DFT results

According to r²SCAN+rVV10, C2H12F6N6Ti (space group C2/m) (biaxially strained by -1.2% in the (001) plane) (remark: doubtful) has a harmonic mean of the directional hole effective masses of 2.222 mₑ. According to PBEsol, MoW3O12 (space group I4mm) (biaxially strained by -1% in the (110) plane) (remark: doubtful) has a harmonic mean of the directional hole effective masses of 1.645 mₑ. At the r²SCAN+rVV10 level, Co2SbAsO2 (space group P2_1) shows a harmonic mean of the directional hole effective masses of 2.315 mₑ. At the BEEF-vdW level, GaCuCl4 (space group I-4) (remark: doubtful) shows a harmonic mean of the directional hole effective masses of 6.973 mₑ.